DFT results

With r²SCAN+rVV10, we obtain for RbScCl4 (space group Pbcn) an electron mass parallel to the c-axis of 21 m0 and an effective electron mass in the a direction of 29 m0.

With r²SCAN+U, we obtain for KCo(SeO4)2 (space group C2/m) an effective electron mass in the a direction of 4.5 m0 and a conduction-band effective mass along b of 8.7 m0.

Calculations on UNp4S10 (space group I4/m) with r²SCAN yield an electron mass m* in the basal (ab) plane of 8.2 m0 and an electron mass parallel to the c-axis of 6.8 m0.

With r²SCAN+rVV10, we obtain for RbInSnCl6 (space group P312) an electron mass m* in the basal (ab) plane of 1.2 m0 and an electron mass parallel to the c-axis of 0.96 m0.

Calculations on Cs2Li2SiS4 (space group P-1) with r²SCAN+rVV10 yield an effective mass of electrons at an angle of 18° to the crystallographic a axis of 0.45 m0, an effective mass of electrons at an angle of 14° to the normal of the ab plane of 0.50 m0 and an electron effective mass m_e* (12° off the b-axis) of 1.2 m0.

With r²SCAN+rVV10, we obtain for BaAg2TiSe3S (space group P1) an effective mass m_n* for electrons 21° away from [011] of 0.78 m0, an effective mass m_n* for electrons 7° away from [1−11] of 2.2 m0 and a m_e* (25° from a*) of 3.3 m0.

With r²SCAN, we obtain for Ag2Se (space group Cmcm) a conduction-band effective mass along b of 0.19 m0, an effective electron mass in the a direction of 0.30 m0 and an electron mass parallel to the c-axis of 0.53 m0. Experiment gives Ag2Se (P212121) an electron mass of 0.19 m_e (in equilibrium with silver) and an electron mass of 0.1 m_e (in equilibrium with selenium).

Calculations on K2PbBi2O6 (space group C2/m) with r²SCAN yield an effective mass of electrons at an angle of 2° to the crystallographic a axis of 0.44 m0, a conduction-band effective mass along b of 0.47 m0 and an effective mass of electrons at an angle of 2° to the normal of the ab plane of 2.5 m0.

With r²SCAN, we obtain for Na4Pt3O8 (space group R-3m) an electron mass m* in the basal (ab) plane of 1.2 m0 and an electron mass parallel to the c-axis of 2.1 m0.

With r²SCAN+rVV10, we obtain for CHKN2 (space group P212121) an electron mass parallel to the c-axis of 0.62 m0, a conduction-band effective mass along b of 0.63 m0 and an effective electron mass in the a direction of 0.69 m0.

With r²SCAN+rVV10, we obtain for Ga2AlAsTe3 (space group Cm) an effective mass of electrons at an angle of 7° to the crystallographic c axis of 0.18 m0, a conduction-band effective mass along b of 0.29 m0 and a m_e* (7° from a*) of 0.35 m0.

With r²SCAN+U, we obtain for Ca2NbWO6 (space group P21/c) a conduction-band effective mass along b of 0.62 m0, an effective electron mass in the a direction of 0.99 m0 and an effective electron mass along c* of 26 m0.